Calculations on Na₂Mo₃Se₄ (space group #2) with DFT-r2SCAN yield a conventional cell volume of 375.1 Å³, a number of atoms in the cell of 18 and a volume per atom of 20.84 Å³. With DFT-PBEsol, we obtain for NaCaScF₆ (space group #143) a unit-cell volume (9 atoms) of 100.2 Å³ and a volume per atom of 11.13 Å³. Calculations on CsSbO(OH)₄ (space group #2) with DFT-HSE06 yield a unit-cell volume of 284.9 Å³ and a number of atoms in the cell of 22. With r2SCAN+rVV10, we obtain for Fr2PoBr6 (space group Fm-3m) a volume of the unit cell (36 atoms) of 1347 Å³ and a volume per atom of 37.42 Å³.